ZnVF₄ (I4₁md) by DFT-r2SCAN -> cell volume per atom 12 Å³/atom
Mn₂O₃(OH) (Ima2) by r2SCAN+U -> shear modulus of elasticity 49 GPa, Young's modulus E 124 GPa
CaRhF₆ (R3̄) by DFT-r2SCAN -> calculated density 3.66 g/cm³, energy relative to the most stable decomposition products -31 meV/atom, cohesive energy Ec 4.27 eV per atom
ThTiF8 (P4/nbm) by r2SCAN+rVV10 -> formation enthalpy -4.0 eV per atom
CsPdPb (P2₁/m) by DFT-PBEsol -> cell volume per atom 34 Å³/atom
Na₂Te (Fm3̄m), at 4.5 GPa by HSE06@PBE -> calculated minimum vertical band gap 3.358 eV
TlErTe₂ (R3̄m) by r2SCAN+rVV10 (remark: 4f moments left out) -> net magnetic moment μ 0.0 Bohr magnetons per atom
CuRh (P4/mmm) by DFT-PBEsol -> cell volume per atom 13 Å³/atom